{"compound": "BaMn2Bi2", "space_group": "I4/mmm", "method": "r²SCAN", "volume [Å³ per atom]": 30.0}
{"compound": "chalcopyrite CdSiAs2", "space_group": "I-42d", "method": "PBEsol", "bulk modulus [GPa]": 67}
{"compound": "Ga1 Li3 P2", "space_group": "Cmce, No. 64", "method": "r²SCAN+rVV10", "volume [Å³ per atom]": 16.2}
{"compound": "Mn4 N8 Sc3", "space_group": "R3̄m, No. 166", "system": "transition: Curie", "method": "PBE force theorem", "Curie-Weiss temperature by the force theorem [K]": 23}